{"compound": "Mn2Ru3Al6", "space_group": "I4/mmm, #139", "method": "r²SCAN", "cell volume (22 atoms) [Å³]": 299.6}
{"compound": "GaAlN2", "space_group": "P4/mmm", "method": "PBEsol+D3(BJ)", "cell volume (4 atoms) [Å³]": 34.79, "volume per atom [Å³]": 8.697}
{"compound": "Sc7CI12", "space_group": "R3, #146", "method": "r2SCAN+rVV10", "cell volume (hexagonal axes, Z = 3) [Å³]": 1859, "volume per atom [Å³]": 30.98}
{"compound": "CdPbS2", "space_group": "R3m", "method": "PET-OMAD-S (machine-learned potential)", "cell volume (hexagonal axes) [Å³]": 349.9, "number of formula units Z": 3}
{"compound": "Y6In2N", "space_group": "Fm-3m, #225", "method": "r2SCAN+rVV10", "cell volume (36 atoms) [Å³]": 906.5}
{"compound": "Ag3PSe4", "space_group": "P-43m", "method": "DFT-LDA", "cell volume [Å³]": 193.5, "number of formula units Z": 1}
{"compound": "SnSi2", "space_group": "C2/m, #12", "method": "GFN1-xTB (tight binding)", "cell volume (12 atoms) [Å³]": 298.3}
{"compound": "Zn2F3I", "space_group": "Cm, #8", "method": "HSE06+D3", "cell volume (12 atoms) [Å³]": 285.2}